Calculated properties

MACE-MPA-0 (machine-learned potential) run on monoclinic Pd₂Cu₃ (C2/m, monoclinic) finished: unit cell volume = 134.8 Å³, number of atoms in the cell = 10, volume per atom = 13.48 Å³
r2SCAN run on hexagonal CeZn₃Al₆ (P6̄m2, hexagonal) finished: unit cell volume = 178.4 Å³, number of formula units Z = 1, volume per atom = 17.84 Å³